TlMo2O2Cl7 (Pmmn); HSE06; sizes of the largest moments within atomic spheres (Mo): 0.38 μB
Sr3ScAl2O8 (No. 15); HSE06; sizes of the largest moments within atomic spheres (O): 0.41 μB
Ca2AgCoF8 (No. 65); HSE06; sizes of the largest moments within atomic spheres (Co): 3.06 μB; sizes of the largest moments within atomic spheres (Ag): 0.25 μB
SnMoF5 (No. 15); HSE06; sizes of the largest moments within atomic spheres (Mo): 1.74 μB
K2FeF5·H2O (C2/c); HSE06; sizes of the largest moments within atomic spheres (Fe): 4.10 μB; sizes of the largest moments within atomic spheres (F): 0.11 μB
RbTlUCl6 (No. 163); HSE06; sizes of the largest moments within atomic spheres (U): 1.88 μB
Cs2NaMoF6 (No. 225); HSE06; sizes of the largest moments within atomic spheres (Mo): 1.75 μB
BaCeNiS3 (No. 63); HSE06; sizes of the largest moments within atomic spheres (Ce): 0.97 μB; sizes of the largest moments within atomic spheres (Ni): 0.92 μB
PdInF6 (P-1); HSE06; sizes of the largest moments within atomic spheres (Pd): 0.64 μB
hematite (iron(III) oxide); HSE06; sizes of the largest moments within atomic spheres (Fe): 3.94 μB [experiment: ordered moment = 5 μB (α, corundum, for Fe, approximate, neutron diffraction)]
Ca2CuO2Br2 (I4/mmm); HSE06; sizes of the largest moments within atomic spheres (Cu): 0.67 μB
Na2FeCl4 (No. 55); HSE06; sizes of the largest moments within atomic spheres (Fe): 3.61 μB
NaPbVF6 (No. 163); HSE06; sizes of the largest moments within atomic spheres (V): 1.55 μB
BiMnSnO6 (No. 7); HSE06; sizes of the largest moments within atomic spheres (Mn): 3.35 μB
AcV3(BO3)4 (R3); HSE06; sizes of the largest moments within atomic spheres (V): 1.52 μB
CaLa2BiO6 (No. 146); HSE06; sizes of the largest moments within atomic spheres (O): 0.18 μB; sizes of the largest moments within atomic spheres (Bi): 0.13 μB
Bi5Ga2O12 (No. 12); HSE06; sizes of the largest moments within atomic spheres (O): 0.11 μB
BaMnCr2O8 (No. 164); HSE06; sizes of the largest moments within atomic spheres (Mn): 4.12 μB; sizes of the largest moments within atomic spheres (Cr): 0.14 μB
Mn2CrNpO8 (No. 35); HSE06; sizes of the largest moments within atomic spheres (Mn): 3.35 μB; sizes of the largest moments within atomic spheres (Cr): 2.34 μB; sizes of the largest moments within atomic spheres (Np): 1.01 μB
chromium pentafluoride (No. 62); HSE06; sizes of the largest moments within atomic spheres (Cr): 0.83 μB
Sr14Fe14O39 (P1); HSE06; sizes of the largest moments within atomic spheres (Fe): 3.85 μB; sizes of the largest moments within atomic spheres (O): 0.20 μB
Ag2PbInCl8 (No. 10); HSE06; sizes of the largest moments within atomic spheres (Ag): 0.19 μB; sizes of the largest moments within atomic spheres (Cl): 0.16 μB
BaNdCo2O5 (No. 123); HSE06 (remark: 4f moments left out); sizes of the largest moments within atomic spheres (Co): 2.23 μB
Ba2Mn(AsO4)2 (P21/c); HSE06; sizes of the largest moments within atomic spheres (Mn): 4.22 μB